1. PtCoO<sub>2</sub>(0001)/calcium fluoride (111): r2SCAN+rVV10 (remark: this method failed a lab check: work of separation) interface separation energy 1.14 J/m²
2. FeInCr2O8 (space group C2/m): r2SCAN+U elastic constant C<sub>46</sub> 0.0 GPa